Simulation summary

compound	symmetry	theory	result
Na2BaMnCl8	P2/m	r2SCAN+U+rVV10	effective hole mass mh parallel to [101] 0.95 m0; m*h (10° off [10−1]) 28 m0; mh* along b 41 m0
orthorhombic SrGeOSe2	P2_12_12_1	r2SCAN	hole effective mass along a 0.68 m0; mh* along b 2.9 m0; hole effective mass along the c axis 2.9 m0
orthorhombic TaSr2Li3N4	Pnnm	r2SCAN	hole effective mass along the c axis 0.89 m0; mh* along b 2.5 m0; hole effective mass along a 8.1 m0
C4H2Cl2N2S	P21/c	r2SCAN+rVV10	effective hole mass along a direction tilted 3° from the normal to the a–b plane 5.7 m0; mh* along b 10 m0; effective mass of holes at 3° to the a-axis 13 m0
monoclinic Y3NTe3	P2_1/c	r2SCAN+rVV10	m*h (13° off [101]) 0.24 m0; m*h (9° off [10−1]) 0.79 m0; mh* along b 1.1 m0
orthorhombic MnNaBrCl2	Cmcm	r2SCAN+U	hole effective mass along a 0.55 m0; hole effective mass along the c axis 6.9 m0
monoclinic BaLi2GeSeS3	Cm	r2SCAN	m*h (12° off [101]) 0.75 m0; mh* along b 1.0 m0; m*h (7° off [10−1]) 1.9 m0
NaDyTe2	R-3m	r2SCAN+rVV10	mh (∥ ab) 0.37 m0; hole effective mass along the c axis 2.4 m0
Ca2Cu2ThS5	C2/m	r2SCAN	mh* along b 1.2 m0; effective mass of holes at 2° to the a-axis 1.5 m0; effective hole mass along a direction tilted 2° from the normal to the a–b plane 15 m0
C22H28N2NiO10	P-1	r2SCAN+rVV10	hole effective mass along a 4.1 m0
triclinic VK2SeS2	P-1	r2SCAN+rVV10	hole effective mass along a 1.7 m0; m*h (7° off [01−1]) 17 m0; m*h (17° off [1−1−1]) 42 m0
orthorhombic VTl2I2Br4	Immm	r2SCAN+U+rVV10	mh* along b 0.75 m0; hole effective mass along a 0.96 m0; hole effective mass along the c axis 1.6 m0
AgAlBr4	P-42c	r2SCAN+rVV10	mh (∥ ab) 2.6 m0; hole effective mass along the c axis 1.4 m0
tetragonal Rb3CmF8	I4/mmm	r2SCAN	mh (∥ ab) 10 m0; hole effective mass along the c axis 18 m0
CaCoN	P42/mmc	r2SCAN	mh (∥ ab) 0.26 m0; hole effective mass along the c axis 0.056 m0
rhombohedral SnHg2Cl2	R-3m	r2SCAN+rVV10	mh (∥ ab) 1.5 m0; hole effective mass along the c axis 0.44 m0